Simulation summary

Cs2NaCoC6N6 (Fm-3m) / MACE-MPA-0 (machine-learned potential) / cell volume (Z = 4) 1334 Å³
LiBePO4 (Pc) / DFT-r2SCAN / volume of the conventional unit cell (14 atoms) 138.2 Å³
calcium thorium phosphate (Pc, monoclinic) / DFT-r2SCAN / unit cell volume (Z = 2) 290.2 Å³ / volume per atom 12.09 Å³
FeNi2Rh (P4/mmm) / DFT-r2SCAN / cell volume 47.52 Å³ / number of atoms in the cell 4 / volume per atom 11.88 Å³
Ca3(BO3)2 (Pnnm) / DFT-r2SCAN / unit cell volume (22 atoms) 272.1 Å³ / volume per atom 12.37 Å³
Sc2CsOTe2 (P4/mmm, tetragonal) / DFT-PBEsol / unit-cell volume (Z = 1) 159.4 Å³
In-Al compound InAl2 (C2/m, monoclinic) / DFT-HSE06 (remark: doubtful: it relaxed to a cell whose proportions differ from the given one's by over 8%) / unit cell volume 119.4 Å³ / number of atoms in the cell 6 / volume per atom 19.89 Å³
ordered Ca2Ge0.5Si0.5O4 (P21/m, monoclinic) / r2SCAN+rVV10 / volume of the conventional unit cell (28 atoms) 390.0 Å³
Ru-Al compound RuAl2 (Fddd, orthorhombic) / DFT-r2SCAN / cell volume (Z = 8) 329.9 Å³
Ru-Pd-Ga compound Ru2PdGa3 (P4/mmm, tetragonal) / DFT-r2SCAN / unit cell volume 82.74 Å³ / number of atoms in the cell 6
magnesium titanium rhenium nitride (Mg4Ti15ReN20) (P2/m, monoclinic) / DFT-r2SCAN / unit cell volume (40 atoms) 381.2 Å³
tungsten germanide (W3Ge4) (I4/mmm, tetragonal) / r2SCAN+SOC / cell volume 211.6 Å³ / number of atoms in the cell 14